Simulation summary

When Si₄SnGe₃ (space group P4̄3m) is calculated with PET-OMAD-S (machine-learned potential), the volume of the unit cell is 180.5 Å³ and the number of formula units Z is 1. When LaAu₂Sn (space group R3̄m) is calculated with MACE-MPA-0 (machine-learned potential), the volume of the unit cell (hexagonal axes, 12 atoms) is 288.4 Å³ and the volume per atom is 24.03 Å³. When Cr₃VTe₈ (space group P1̄) is calculated with r2SCAN+rVV10, the volume of the unit cell is 638.6 Å³ and the number of formula units Z is 2. When Cs₂AgGaF₆ (space group R3̄m) is calculated with r2SCAN, the volume of the unit cell (hexagonal axes, 60 atoms) is 1079 Å³. We ran HSE06 on YWN₃ (space group Ama2) and found that its volume of the unit cell is 294.3 Å³, its number of atoms in the cell is 20 and its volume per atom is 14.71 Å³. When Sc2RhPd (space group Fm-3m) is calculated with PET-MAD-S 1.6 (machine-learned potential), the volume of the unit cell is 274.7 Å³, the number of formula units Z is 4 and the volume per atom is 17.17 Å³. When Rb₆As₂TeSe₃S₄ (space group P1̄) is calculated with HSE06, the volume of the unit cell is 1132 Å³ and the number of formula units Z is 2. When Sc₆CrS₈ (space group I4/mmm) is calculated with r2SCAN, the volume of the unit cell (Z = 2) is 557.1 Å³. When α-Sn (space group Fd-3m) is calculated with CHGNet 0.3.0 (machine-learned potential), the volume of the unit cell (8 atoms) is 294.9 Å³. When TaVC2 (space group P-6m2) is calculated with LDA, the volume of the unit cell (4 atoms) is 46.30 Å³. When SrPbSO₆ (space group P312) is calculated with PET-MAD-S 1.6 (machine-learned potential), the volume of the unit cell (Z = 1) is 120.7 Å³. When RbO3Br (space group R3m) is calculated with PBEsol+D3(BJ), the volume of the unit cell (hexagonal axes, Z = 3) is 249.5 Å³.